Computed values

- monoclinic RuCa3 (C2/m): r²SCAN total magnetic moment 0.00 μB/formula unit
- tetragonal Ta3Ge2 (P4/mbm): r²SCAN total spin moment 0.00 μB per formula unit
- CuMnSBr (Pmn21): r2SCAN+U+rVV10 magnetic moment 0.00 μB per formula unit
- cubic SnNa8Sb4 (Fd-3m): r2SCAN+rVV10 magnetic moment 0.00 μB/formula unit
- L21 SnFeRu2: PBEsol total spin moment 4.10 μB/formula unit
- trigonal MoVCsCl6 (P3m1): r2SCAN+U magnetic moment 6.00 μB per formula unit
- tetragonal MnLa2Sb4 (P-4m2): LDA total spin moment 0.00 μB per formula unit
- hexagonal PdCaAs (P6_3/mmc): r²SCAN total magnetization 0.00 μB per formula unit
- monoclinic Ni2FeCr (C2/m): r²SCAN magnetic moment 4.6 μB/formula unit
- tetragonal ZrHfBa2N4 (P4/nmm): r²SCAN net moment per formula unit 0.00 μB
- orthorhombic Ag3Mn (Pmm2): r²SCAN (remark: another spin order may be lower) net magnetic moment 4.27 μB per formula unit
- Sr2FeAlO5 (Ima2): r2SCAN+U magnetic moment 0.00 μB per formula unit